When Tl2SnSTe2 in P3m1, no. 156 is calculated with PET-OMAD-S (machine-learned potential), the conventional cell volume is 171.4 Å³, the number of atoms in the cell is 6 and the volume per atom is 28.57 Å³.